Simulation summary

We ran r2SCAN+U on Sr3CaFe2Re2O11 (P4/mmm) and found that its density ρ is 6.81 g/cm³, its energy above the convex hull of competing phases is 71 meV per atom and its density of states at the Fermi level is 0.45 per eV per atom.
We ran r²SCAN on Zn5SeTe4 (R-3m) and found that its density ρ is 6.755 g/cm³, its mean distance to the closest neighbouring atom is 2.800 Å, its a-axis lattice constant is 3.971 Å, its c is 49.49 Å and its ⟨d⟩ from the Zn site to its 6 NNs is 2.825 Å.
When BaCuInP2 (C2/m) is calculated with r²SCAN (remark: elastically unstable), the density ρ is 5.13 g/cm³.
We ran r²SCAN on Ni2GaS3 (Cc) and found that its density ρ is 4.43 g/cm³.
When ordered K0.25Rb0.75LiTe (Amm2) is calculated with HSE, the density ρ is 3.618 g/cm³ and the mean distance to the closest neighbouring atom is 3.109 Å.
When Zn5Si2O8(O2) (C2221) is calculated with r²SCAN, the density ρ is 4.30 g/cm³, the energy above the convex hull of competing phases is 109 meV per atom and the energy of cohesion is 4.60 eV per atom.
We ran r²SCAN on MgV2O6 (P21) and found that its density ρ is 3.66 g/cm³.
When MgTe (P42/mmc) is calculated with r2SCAN+rVV10, the density ρ is 3.67 g/cm³, the energy above the convex hull of competing phases is 397 meV per atom and the energy of cohesion is 2.79 eV per atom. As measured, MgTe (phase not stated) has a cohesive energy of 132 kcal/mol (four-coordinate structure). As measured, MgTe (wurtzite, P63mc) has a density of 3.85 g/cm³.
When Ge2MoO7 (C2) is calculated with r²SCAN, the density ρ is 4.47 g/cm³, the energy above the convex hull of competing phases is 128 meV per atom and the energy of cohesion is 5.12 eV per atom.
We ran r²SCAN on Fe2PdAg (P4/mmm) and found that its density ρ is 9.60 g/cm³, its energy above the convex hull of competing phases is 6 meV per atom, its energy of cohesion is 4.14 eV per atom and its density of states at the Fermi level is 0.52 per eV per atom.
When Ho2NiSi (Amm2) is calculated with r²SCAN, the density ρ is 8.34 g/cm³, the energy above the convex hull of competing phases is 41 meV per atom and the density of states at the Fermi level is 0.67 per eV per atom.
We ran r²SCAN on CoReN2 (Pmm2) and found that its density ρ is 10.58 g/cm³, its energy of cohesion is 5.49 eV per atom and its density of states at the Fermi level is 0.196 per eV per atom.